First-principles data

When CuAgAu (space group P21/m, monoclinic) is calculated with r²SCAN, the optical absorption per unit volume of a small spherical particle in water between 400 and 700 nm is 29 μm²/μm³ and the optical absorption per unit volume of a small spherical particle in water between 700 and 1350 nm is 2.0 μm²/μm³. When Ca2Cu4Sn3Ge (space group P-4m2, tetragonal) is calculated with r²SCAN, the optical absorption per unit volume of a small spherical particle in water between 400 and 700 nm is 24 μm²/μm³ and the optical absorption per unit volume of a small spherical particle in water between 700 and 1350 nm is 4.6 μm²/μm³. When TaVNiIr (space group Pmmm, orthorhombic) is calculated with r²SCAN, the optical absorption per unit volume of a small spherical particle in water between 400 and 700 nm is 11 μm²/μm³ and the optical absorption per unit volume of a small spherical particle in water between 700 and 1350 nm is 3.9 μm²/μm³. We ran r²SCAN on Hf2AlN (space group R-3m, rhombohedral) and found that its optical absorption per unit volume of a small spherical particle in water between 400 and 700 nm is 13 μm²/μm³ and its optical absorption per unit volume of a small spherical particle in water between 700 and 1350 nm is 5.5 μm²/μm³. When IrGa5 (space group I4/mcm, tetragonal) is calculated with r²SCAN, the optical absorption per unit volume of a small spherical particle in water between 400 and 700 nm is 7.2 μm²/μm³ and the optical absorption per unit volume of a small spherical particle in water between 700 and 1350 nm is 4.6 μm²/μm³. We ran r²SCAN on Ti5Sn3Si (space group P63/mcm, hexagonal) and found that its optical absorption per unit volume of a small spherical particle in water between 400 and 700 nm is 14 μm²/μm³ and its optical absorption per unit volume of a small spherical particle in water between 700 and 1350 nm is 4.9 μm²/μm³. We ran r²SCAN on Y6Ni2Bi (space group Immm) and found that its optical absorption per unit volume of a small spherical particle in water between 400 and 700 nm is 18 μm²/μm³ and its optical absorption per unit volume of a small spherical particle in water between 700 and 1350 nm is 6.5 μm²/μm³. When Sc6SbS5 (space group C2/m, monoclinic) is calculated with r²SCAN, the optical absorption per unit volume of a small spherical particle in water between 400 and 700 nm is 25 μm²/μm³ and the optical absorption per unit volume of a small spherical particle in water between 700 and 1350 nm is 13 μm²/μm³. We ran r²SCAN on TiCo4Ir (space group F-43m) and found that its optical absorption per unit volume of a small spherical particle in water between 400 and 700 nm is 12 μm²/μm³ and its optical absorption per unit volume of a small spherical particle in water between 700 and 1350 nm is 3.3 μm²/μm³. When ScGa2 (space group Cmmm, orthorhombic) is calculated with r²SCAN, the optical absorption per unit volume of a small spherical particle in water between 400 and 700 nm is 12 μm²/μm³ and the optical absorption per unit volume of a small spherical particle in water between 700 and 1350 nm is 4.5 μm²/μm³. We ran r²SCAN on HfGa4Al (space group P21/m, monoclinic) and found that its optical absorption per unit volume of a small spherical particle in water between 400 and 700 nm is 7.8 μm²/μm³ and its optical absorption per unit volume of a small spherical particle in water between 700 and 1350 nm is 2.9 μm²/μm³. When Y5SiSe5 (space group C2/m, monoclinic) is calculated with r²SCAN+rVV10, the optical absorption per unit volume of a small spherical particle in water between 400 and 700 nm is 9.9 μm²/μm³ and the optical absorption per unit volume of a small spherical particle in water between 700 and 1350 nm is 7.6 μm²/μm³. We ran r²SCAN on HoAlGe (space group Cmcm) and found that its optical absorption per unit volume of a small spherical particle in water between 400 and 700 nm is 11 μm²/μm³ and its optical absorption per unit volume of a small spherical particle in water between 700 and 1350 nm is 4.4 μm²/μm³. When AgZn2In2 (space group C2/c, monoclinic) is calculated with r²SCAN, the optical absorption per unit volume of a small spherical particle in water between 400 and 700 nm is 7.7 μm²/μm³ and the optical absorption per unit volume of a small spherical particle in water between 700 and 1350 nm is 1.9 μm²/μm³. When Sc2CO (space group Pmmn, orthorhombic) is calculated with r²SCAN, the optical absorption per unit volume of a small spherical particle in water between 400 and 700 nm is 13 μm²/μm³ and the optical absorption per unit volume of a small spherical particle in water between 700 and 1350 nm is 4.7 μm²/μm³. When Sr2Pd3ZnSb4 (space group P-4m2, tetragonal) is calculated with r²SCAN, the optical absorption per unit volume of a small spherical particle in water between 400 and 700 nm is 19 μm²/μm³ and the optical absorption per unit volume of a small spherical particle in water between 700 and 1350 nm is 9.9 μm²/μm³.